## tetragonal LuBiAl2O6 (P4/mmm)
DFT-PBEsol results
cell volume: 101.8 Å³
number of formula units Z: 1
volume per atom: 10.18 Å³

## hcp potassium (P63/mmc)
PET-MAD-S 1.6 (machine-learned potential) results
unit cell volume: 153.3 Å³
number of atoms in the cell: 2

## tetragonal SnGe5 (I-4m2)
DFT (r2SCAN) results
volume of the conventional unit cell: 297.2 Å³
number of atoms in the cell: 12

## monoclinic AlGaAsSb (Cc)
DFT (r2SCAN) results
unit cell volume (16 atoms): 413.1 Å³

## Fe2Pt3Ni (P2/m)
DFT-PBE results
unit cell volume (6 atoms): 82.95 Å³
volume per atom: 13.83 Å³

## tetragonal Ir3Si (I4/mcm)
MS1 results
cell volume (16 atoms): 214.9 Å³

## cubic perovskite lead metastannate
CHGNet 0.3.0 (machine-learned potential) results
unit cell volume: 70.26 Å³
number of atoms in the cell: 5

## MgLaZn2In (F222)
rMS-RPBEl results
volume of the conventional unit cell (20 atoms): 454.4 Å³
volume per atom: 22.72 Å³

## Pb2STe (R-3m)
DFT-PBEsol results
unit cell volume (hexagonal axes): 351.5 Å³
number of atoms in the cell: 12
volume per atom: 29.29 Å³

## rhombohedral WSiC2 (R3m)
PET-OMat-S (machine-learned potential) results
unit cell volume (hexagonal axes): 140.5 Å³
number of formula units Z: 3

## rhombohedral Y2MoAl3 (R-3m)
PET-OMat-S (machine-learned potential) results
unit-cell volume (hexagonal axes): 363.7 Å³
number of formula units Z: 3

## tetragonal Ta4Si5As3 (P4mm)
DFT (r2SCAN) results
cell volume (Z = 1): 190.7 Å³
volume per atom: 15.89 Å³

## rhombohedral Lu2Sc3AgSe8 (R3m)
MACE-MPA-0 (machine-learned potential) results
volume of the conventional unit cell (hexagonal axes, Z = 3): 1130 Å³

## cubic ZrRh2Zn (Fm-3m)
PET-OMAD-S (machine-learned potential) results
unit-cell volume: 240.4 Å³
number of formula units Z: 4
volume per atom: 15.03 Å³

## GaNbMoO7 (R3)
r²SCAN+rVV10 results
unit cell volume (hexagonal axes, 30 atoms): 543.0 Å³

## tetragonal VFePt2 (P4/mmm)
DFT (r2SCAN) results
conventional cell volume (4 atoms): 56.52 Å³
volume per atom: 14.13 Å³